Calculated properties

1. PtIn8O8 (Fm-3m), electrons: HSE06+SOC thermopower at 900 K for a doping level of 1e+18 cm⁻³ -405 μV/K, thermopower at 900 K for a doping level of 1e+19 cm⁻³ -216 μV/K, thermopower at 900 K for a doping level of 1e+20 cm⁻³ -77 μV/K